Within r²SCAN, cobalt-iron-tantalum-zirconium amorphous alloy (44 at.% Co, 38 at.% Fe, 11 at.% Ta and 7 at.% Zr) (remark: a learned potential made the glass; some cells are partly ordered) is found to have a S_vib at T = 300 K of 3.82 k_B per atom and a zero-point vibrational energy (ZPVE) of 33.8 meV atom⁻¹.
Sn₂Ag₁₅Ba₂ (R3̄m, #166) was studied in r²SCAN, where its E_hull equals 79 meV atom⁻¹, its cohesive energy per atom equals 2.93 eV per atom, its D(EF) equals 0.38 per eV per atom, its bare electronic specific heat coefficient γ equals 16.9 mJ/(mol K²), its ρ equals 8.74 g/cm³ and its E_form (SOC) equals -0.105 eV per atom.
Y2MgSn (P4/mmm) was studied in r²SCAN, where its E_hull equals 109 meV atom⁻¹, its cohesive energy per atom equals 3.80 eV per atom, its D(EF) equals 0.56 per eV per atom, its bare electronic specific heat coefficient γ equals 5.28 mJ/(mol K²), its ρ equals 5.04 g/cm³ and its E_form (SOC) equals -0.502 eV per atom.
Ga₃RhBa₂ (P6₃/mmc, #194) was studied in r²SCAN, where its E_hull equals 90 meV atom⁻¹, its cohesive energy per atom equals 3.53 eV per atom, its D(EF) equals 0.61 per eV per atom, its bare electronic specific heat coefficient γ equals 8.58 mJ/(mol K²) and its ρ equals 6.62 g/cm³.
Within r²SCAN, PdRh₂MgSc₄ (R3̄m, #166) is found to have an E_hull of 50 meV atom⁻¹, a cohesive energy per atom of 4.84 eV per atom, a D(EF) of 0.62 per eV per atom, a bare electronic specific heat coefficient γ of 11.68 mJ/(mol K²) and a ρ of 5.95 g/cm³.
Within r²SCAN+rVV10, SnRb₂I₅ (Cm, #8) is found to have an E_hull of 93 meV atom⁻¹, a cohesive energy per atom of 2.56 eV per atom, a D(EF) of 0.21 per eV per atom, a bare electronic specific heat coefficient γ of 4.08 mJ/(mol K²), a ρ of 3.92 g/cm³ and an E_form (SOC) of -1.003 eV per atom.
Ni2CuAuSe8 (C2/m) was studied in PBEsol+DMFT, where its Sommerfeld constant equals 16.18 mJ/(mol K²).
V₂ZrHfSe₈ (C2/m, #12) was studied in PBEsol+DMFT, where its Sommerfeld constant equals 56.82 mJ/(mol K²).
Within PBEsol+DMFT, CoFe₃N₄ (P4̄3m, #215) (+0.5% equibiaxial strain in (001)) is found to have a Sommerfeld constant of 13.712 mJ/(mol K²).
MgS (F4̄3m, #216) was studied in r²SCAN, where its direction-averaged CLTE at 300 K equals 5.260 ×10⁻⁶ K⁻¹, its overall Grueneisen parameter (T = 300 K) equals 0.602, its Cp at 300 K equals 43.68 J/(mol K) and its absolute entropy at 298.15 K equals 49.80 J/(mol K). As measured, MgS (Fm-3m) has a heat capacity of 45.58 J/(mol K) (298 K). As measured, MgS (cubic, Fm-3m) has a linear thermal expansion coefficient of 14.6 10⁻⁶/K. As measured, MgS (niningerite, Fm-3m) has a standard entropy of 50.3 J/(mol K) (298.15 K).
NbPaO₅ (Pnma, #62) (element: O) was studied in harmonic phonons in HSE06 (as a correction to r²SCAN's), where its ω_upper/ω_lower of the lowest phonon gap (HSE06, 1 if none) equals 1.11, its E_ZPE from HSE06 phonons equals 61.6 meV atom⁻¹, its vibrational entropy at 298 K (HSE06) equals 150.5 J/(mol K), its lattice heat capacity at 298 K from HSE06 harmonic phonons equals 138.6 J/(mol K), its average O phonon frequency (HSE06) equals 384 cm⁻¹ and its O mean force constant ⟨F⟩ from HSE06 equals 184 N/m.
Within r²SCAN, Zn₂Pt₉Nb (P4/mmm, #123) is found to have an E_hull of 0.0 meV atom⁻¹, a cohesive energy per atom of 5.57 eV per atom, a D(EF) of 0.66 per eV per atom, a bare electronic specific heat coefficient γ of 18.8 mJ/(mol K²), a ρ of 18.2 g/cm³ and an E_form (SOC) of -0.505 eV per atom.
La₄GeTeS₂ (P2/m, #10) was studied in r²SCAN+rVV10, where its E_hull equals 46 meV atom⁻¹, its cohesive energy per atom equals 5.66 eV per atom, its D(EF) equals 0.39 per eV per atom, its bare electronic specific heat coefficient γ equals 7.28 mJ/(mol K²), its ρ equals 5.92 g/cm³ and its E_form (SOC) equals -1.954 eV per atom.
Within r²SCAN, Ir₃PuB₂ (P6/mmm, #191) is found to have an E_hull of 0.0 meV atom⁻¹, a cohesive energy per atom of 6.84 eV per atom, a D(EF) of 0.32 per eV per atom, a bare electronic specific heat coefficient γ of 4.56 mJ/(mol K²), a ρ of 17.3 g/cm³ and an E_form (SOC) of -0.649 eV per atom.
RhGaCuS₄ (P4₁22, #91) was studied in r²SCAN, where its E_hull equals 61 meV atom⁻¹, its cohesive energy per atom equals 4.02 eV per atom, its D(EF) equals 0.88 per eV per atom, its bare electronic specific heat coefficient γ equals 14.49 mJ/(mol K²) and its ρ equals 4.98 g/cm³.
NbCeGe₃ (P6₃/mmc, #194) was studied in r²SCAN, where its E_hull equals 0.0 meV atom⁻¹, its cohesive energy per atom equals 5.04 eV per atom, its D(EF) equals 0.47 per eV per atom, its bare electronic specific heat coefficient γ equals 5.50 mJ/(mol K²) and its ρ equals 7.36 g/cm³.